Q: What does HISS+SOC give for ZrTa3C4 (Pm-3m, No. 221)?
A: The unit-cell volume (8 atoms) is 90.38 Å³.